Calculated properties

## antifluorite (NH₄)₂ReBr₆
r2SCAN+rVV10 results
cell volume V (68 atoms): 1102 Å³
volume per atom: 16.20 Å³

## NbInGa [#63]
r2SCAN+SOC results
conventional cell volume (12 atoms): 220.3 Å³